DFT results

CePt2 (Fd-3m) by r²SCAN => formation energy -1.13 eV per atom
Cs-Rb-K-Au compound CsRb₂KAu₄ (R-3m) by r²SCAN => formation energy -0.31 eV per atom